{"formula": "Pb2SeS", "sg": "R-3m", "xc": "r2SCAN", "magnetic moment [μB/formula unit]": 0.00}
{"formula": "ferrous chromite", "sg": "I41/amd, #141", "xc": "r2SCAN+U", "magnetic moment [μB per formula unit]": 2.00}
{"formula": "NiRe2O6", "sg": "P42/mnm, #136", "xc": "r2SCAN", "total magnetization [μB per formula unit]": 0.00}
{"formula": "Sr2YMn2GaO7", "sg": "Ima2, #46", "xc": "r2SCAN+U", "total magnetic moment per formula unit [μB]": 0.00}
{"formula": "Cs4CuAlTe4", "sg": "I222, #23", "xc": "r2SCAN", "magnetic moment per formula unit [μB]": 0.00}
{"formula": "Ti3Nb2Mn5", "sg": "R3m, #160", "xc": "r2SCAN", "magnetic moment per formula unit [μB]": 0.00}
{"formula": "CeCrFeB6", "sg": "Imm2, #44", "xc": "r2SCAN", "net magnetic moment [μB per formula unit]": 0.00}
{"formula": "Sr2Ca2GeTe2", "sg": "Fdd2, #43", "xc": "r2SCAN+rVV10", "magnetic moment [μB per formula unit]": 0.00}
{"formula": "MgNi", "sg": "P4/mmm, #123", "xc": "r2SCAN", "magnetic moment per formula unit [μB]": 0.00}
{"formula": "CuGaSi2P4", "sg": "I-42m, #121", "xc": "r2SCAN+rVV10", "magnetic moment [μB per formula unit]": 0.00}
{"formula": "EuAsO3", "sg": "P21/m", "xc": "r2SCAN", "net magnetic moment [μB/formula unit]": 6.18}
{"formula": "CoAgInSe3", "sg": "Cm", "xc": "PBEsol+SOC", "remark": "not the ground state", "net magnetic moment [μB per formula unit]": 2.87}